Compound & Space group & System & Theory & E$_{vac}$ − E$_{VBM}$ [eV] \\
\hline
GaF3 & R-3c & (11-20) surface, ending in half a plane of F over half a plane of F and F, from the bulk band edges & r2SCAN meta-GGA & 12.33 \\